{"compound": "BaCu2Mg2P4Sr2", "space_group": "P-3m1, #164", "system": "(10-13)-oriented surface", "method": "r2SCAN meta-GGA", "surface energy γ [J m-2]": 0.69}
{"compound": "Cs3O3Sb", "space_group": "P213, #198", "system": "(110)-oriented surface, O-terminated, with CsO2 beneath", "method": "r²SCAN+rVV10", "surface energy γ [J m-2]": 0.34}
{"compound": "AlCMn2", "space_group": "P63/mmc, #194", "system": "(10-10)-oriented surface", "method": "r2SCAN meta-GGA", "surface energy γ [J m-2]": 1.71}
{"compound": "C2PtTi3", "space_group": "P63/mmc, #194", "system": "(10-11)-oriented surface", "method": "r2SCAN meta-GGA", "surface energy γ [J m-2]": 2.13}
{"compound": "Ge6Ta2W", "space_group": "C222, #21", "system": "(001)-oriented surface, d_slab = 20.1 Å", "method": "HSE06 hybrid DFT", "remark": "doubtful: it includes the strain energy of another functional's geometry", "surface energy γ [J m-2]": 1.73}
{"compound": "Hf2Ni", "space_group": "I4/mcm", "system": "(301) surface, no spin", "method": "r2SCAN meta-GGA", "surface energy γ [J m-2]": 2.20}
{"compound": "IrPTe", "space_group": "Pmn21, #31", "system": "(010)-oriented surface, d_slab = 4.9 Å", "method": "DFT-LDA", "remark": "doubtful: it includes the strain energy of another functional's geometry", "surface energy γ [J m-2]": 1.64}
{"compound": "Fe4HfTa", "space_group": "P-3m1, #164", "system": "(10-13)-oriented surface", "method": "r²SCAN+rVV10", "surface energy γ [J m-2]": 3.07}
{"compound": "Ir6LaO36Y17", "space_group": "P1, #1", "system": "(001)-oriented surface", "method": "r2SCAN meta-GGA", "remark": "may be polar", "surface energy γ [J m-2]": 1.29}
{"compound": "Ni3Pd13", "space_group": "Amm2, #38", "system": "(100)-oriented surface", "method": "r2SCAN meta-GGA", "surface energy γ [J m-2]": 1.74}
{"compound": "TaIrAl", "space_group": "Cmcm", "system": "(021) surface", "method": "r2SCAN meta-GGA", "surface energy γ [J m-2]": 2.36}
{"compound": "Fe4Ni5Zn", "space_group": "Pmmm, #47", "system": "(001)-oriented surface", "method": "r2SCAN meta-GGA", "surface energy γ [J m-2]": 1.96}
{"compound": "CdS4SnTl2", "space_group": "I-42m, #121", "system": "(110)-oriented surface", "method": "r²SCAN+rVV10", "remark": "may be polar", "surface energy γ [J m-2]": 0.74}
{"compound": "Co3Ga2Ge2", "space_group": "Immm", "system": "(100) surface, 9.7 Å film", "method": "SG4", "remark": "doubtful: it includes the strain energy of another functional's geometry", "surface energy γ [J m-2]": 1.50}
{"compound": "Bi7GdGe7MnTe20", "space_group": "Cm, #8", "system": "(11-2)-oriented surface", "method": "r²SCAN+rVV10", "surface energy γ [J m-2]": 0.39}
{"compound": "AgH48Mn8Na7Sr8", "space_group": "Cm, #8", "system": "(01-1)-oriented surface", "method": "r2SCAN meta-GGA", "remark": "may be polar", "surface energy γ [J m-2]": 0.41}